DD-r²SCANH run on C34H42N6NiS4 [P-1, #2] finished: calculated smallest valence-to-conduction band gap at the same k-point = 2.364 eV
r²SCAN+rVV10 run on monolayer GeS on Ti(10-11) (remark: the sheet didn't stay whole) finished: rigid work of separation = 5.49 J m-2, WF of the contact = 4.32 eV, change in E_vac after adding the 2D layer = 0.156 eV
r²SCAN+rVV10 run on Sr3GeTe4 [Pmn21, #31] finished: shear modulus G = 18.5 GPa, Young's modulus = 47.0 GPa, Poisson ratio = 0.27, volumetric mass density = 4.92 g/cc, bulk modulus B = 33.8 GPa, Ranganathan–Ostoja-Starzewski anisotropy index = 2.0
r²SCAN+rVV10 run on Sr2CuO2I2 [I4/mmm, #139] (remark: without LO-TO splitting) finished: highest Γ-point phonon frequency = 453 cm⁻¹
r²SCAN shifted to the HSE06 gap run on BaCuAsS3 [Pbam, #55] finished: real part of the refractive index for E ∥ a at 589 nm = 2.57, n_b(589 nm) = 2.63, refractive index for 589 nm light polarised parallel to the c-axis = 2.64
r2SCAN meta-GGA run on PuNiP [P63/mmc, #194] finished: d_NN(Ni–P) = 2.26 Å, d_NN(Pu–Ni) = 2.99 Å
HSE06 hybrid DFT run on Ca4Cu4SbAs3 [I4mm, #107] (remark: doubtful) finished: calculated VBM–CBM gap = 0.31 eV
r²SCAN and r²SCAN+rVV10 run on As2P [C2/m, #12] finished: highest LO frequency of the IR-active modes = 387 cm⁻¹